{"compound": "Ti5HfN6", "space_group": "#123", "system": "neutral Ti_Hf, supercell size: 48 atoms", "method": "DFT (r2SCAN)", "mean outward relaxation of the nearest neighbours around the defect [Å]": -0.032, "maximum host-atom displacement [Å]": 0.045}
{"compound": "Pt8CaSrB2", "space_group": "#162", "system": "neutral Pt_B, supercell size: 36 atoms", "method": "DFT (r2SCAN)", "mean outward relaxation of the nearest neighbours around the defect [Å]": 0.333, "maximum host-atom displacement [Å]": 0.440}
{"compound": "Al4PdIr3La2", "space_group": "#115", "system": "neutral Al_Pd, supercell size: 40 atoms", "method": "DFT (r2SCAN)", "mean outward relaxation of the nearest neighbours around the defect [Å]": 0.081, "maximum host-atom displacement [Å]": 0.099}
{"compound": "AuHf4GeN2", "space_group": "#187", "system": "neutral V_Au, supercell size: 32 atoms", "method": "DFT (r2SCAN)", "mean outward relaxation of the nearest neighbours around the defect [Å]": -0.021, "maximum host-atom displacement [Å]": 0.044}
{"compound": "Cu3Au2Pt2", "space_group": "#2", "system": "neutral Cu_Au, supercell size: 28 atoms", "method": "DFT (r2SCAN)", "mean outward relaxation of the nearest neighbours around the defect [Å]": -0.050, "maximum host-atom displacement [Å]": 0.090}
{"compound": "AgPt3Ca4", "space_group": "#166", "system": "neutral Ca_Pt (8-fold site), supercell size: 32 atoms", "method": "DFT (r2SCAN)", "mean outward relaxation of the nearest neighbours around the defect [Å]": 0.207, "maximum host-atom displacement [Å]": 0.226}
{"compound": "In2Y6NO", "space_group": "#225", "system": "neutral V_In, supercell size: 40 atoms", "method": "DFT (r2SCAN)", "mean outward relaxation of the nearest neighbours around the defect [Å]": 0.011, "maximum host-atom displacement [Å]": 0.024}
{"compound": "Sc6AlSn", "space_group": "P4/mmm", "system": "neutral Al-on-Sn antisite, 32-atom cell", "method": "DFT (r2SCAN)", "mean outward relaxation of the nearest neighbours around the defect [Å]": -0.047, "maximum host-atom displacement [Å]": 0.076}
{"compound": "WNb3HfC5", "space_group": "#160", "system": "neutral Hf_Nb (site 1 of 3), supercell size: 40 atoms", "method": "DFT (r2SCAN)", "mean outward relaxation of the nearest neighbours around the defect [Å]": 0.027, "maximum host-atom displacement [Å]": 0.164}
{"compound": "Al7La3Mg2", "space_group": "#166", "system": "neutral V_Mg, supercell size: 48 atoms", "method": "DFT (r2SCAN)", "mean outward relaxation of the nearest neighbours around the defect [Å]": -0.093, "maximum host-atom displacement [Å]": 0.126}
{"compound": "La4SSe5", "space_group": "Immm", "system": "neutral La vacancy (next to 6 Se), 30-atom cell", "method": "DFT (r2SCAN)", "mean outward relaxation of the nearest neighbours around the defect [Å]": -0.156, "maximum host-atom displacement [Å]": 0.663}
{"compound": "Ni3Ta", "space_group": "#194", "system": "neutral V_Ni, supercell size: 24 atoms", "method": "DFT (r2SCAN)", "mean outward relaxation of the nearest neighbours around the defect [Å]": -0.016, "maximum host-atom displacement [Å]": 0.096}
{"compound": "AlNi6Te2", "space_group": "#8", "system": "neutral V_Al, supercell size: 36 atoms", "method": "DFT (r2SCAN)", "mean outward relaxation of the nearest neighbours around the defect [Å]": -0.072, "maximum host-atom displacement [Å]": 0.156}
{"compound": "K2SnHfSe4", "space_group": "P2/m", "system": "neutral Sn vacancy, 32-atom cell", "method": "DFT (r2SCAN)", "mean outward relaxation of the nearest neighbours around the defect [Å]": 0.076, "maximum host-atom displacement [Å]": 0.224}
{"compound": "Nb2AsP", "space_group": "Cm", "system": "neutral Nb vacancy (site 4 of 4), 24-atom cell", "method": "DFT (r2SCAN)", "mean outward relaxation of the nearest neighbours around the defect [Å]": -0.022, "maximum host-atom displacement [Å]": 0.107}
{"compound": "Sc8P3S4", "space_group": "#12", "system": "neutral V_P (site 2 of 2), supercell size: 30 atoms", "method": "DFT (r2SCAN)", "mean outward relaxation of the nearest neighbours around the defect [Å]": 0.042, "maximum host-atom displacement [Å]": 0.053}